Computed values

When Au4SbPBi2 [I-4] is calculated with hybrid DFT (HSE06), the volume of the unit cell is 402.6 Å³ and the number of formula units Z is 2.

We ran r²SCAN+U on TbBiV2W2O12 [P21] and found that its volume of the unit cell is 430.2 Å³, its number of atoms in the cell is 36 and its volume per atom is 11.95 Å³.

When BaHgICl [P4/nmm] is calculated with DFT (r2SCAN), the volume of the unit cell is 308.1 Å³ and the number of formula units Z is 2.

We ran PET-OMat-S (machine-learned potential) on LiVPtZn [F-43m] and found that its volume of the unit cell is 217.1 Å³ and its number of atoms in the cell is 16.

We ran rVV10 on Sc2Ge2Te5 [P-3m1] and found that its volume of the unit cell (9 atoms) is 267.8 Å³.

When fcc La is calculated with DFT (r2SCAN), the volume of the unit cell is 147.7 Å³, the number of atoms in the cell is 4 and the volume per atom is 36.92 Å³.

When PbSn4S5 [I4/mmm] is calculated with DFT (PBEsol), the volume of the unit cell (Z = 2) is 482.2 Å³.

When chalcopyrite CuBS2 is calculated with DFT (PBEsol), the volume of the unit cell (Z = 4) is 220.1 Å³.